DFT results

At the r²SCAN level, orthorhombic Rh₆CuAl₅ (Cmmm, #65) (remark: metallic, and in good metals electrons carry most of the heat) shows a K/G of 1.92, a longitudinal wave velocity of 6.49 km s⁻¹, a transverse acoustic velocity of 3.60 km s⁻¹, a mean sound velocity v_m of 4.01 km s⁻¹, a θ_D of 507 K and a minimum lattice thermal conductivity κ_min of 1.4 W/(m K).

At the r²SCAN level, Fe2GeS4 (Pnma) shows a K/G of 2.23, a longitudinal wave velocity of 5.19 km s⁻¹, a transverse acoustic velocity of 2.75 km s⁻¹, a mean sound velocity v_m of 3.08 km s⁻¹, a θ_D of 345 K and a minimum lattice thermal conductivity κ_min of 0.84 W/(m K).